Q: What does r²SCAN+rVV10 give for Ca5Si2N6 (C2/m, no. 12)?
A: The ρ is 3.11 g/cm^3, the energy relative to competing phases is -32 meV atom⁻¹ and the cohesive energy is 5.21 eV per atom.

Task: estimate the DFT (r2SCAN) result for amorphous Ti55N19Zr14Y12 (remark: a learned potential made the glass).
Answer: mass density 4.983 g/cm^3 and per-atom formation energy -0.558 eV per atom